Formula  Symmetry  Theory  Cell volume per atom [Å³ per atom]
PNH3Cl3  Cm  r2SCAN  19.0
LiMg2Pt  Fm-3m, #225  PBE  16.6